{"formula": "FrFe₂Se₃", "sg": "Cmcm", "xc": "r2SCAN+rVV10", "volume of the unit cell (Z = 4) [Å³]": 679.4, "volume per atom [Å³]": 28.31}